{"formula": "BaAuSb", "sg": "F-43m", "xc": "r²SCANh", "cell volume (12 atoms) [Å³]": 385.4, "volume per atom [Å³]": 32.12}
{"formula": "BaNiS₂", "sg": "P4/nmm", "xc": "DFT (PBE)", "cell volume [Å³]": 174.6, "number of atoms in the cell": 8}
{"formula": "Ba2TiSnO6", "sg": "Fm-3m", "xc": "MACE-MPA-0 (machine-learned potential)", "cell volume [Å³]": 550.7, "number of atoms in the cell": 40}
{"formula": "LaAg3SnO5", "sg": "C2/m", "xc": "r²SCAN+rVV10", "cell volume [Å³]": 654.0, "number of atoms in the cell": 40, "volume per atom [Å³]": 16.35}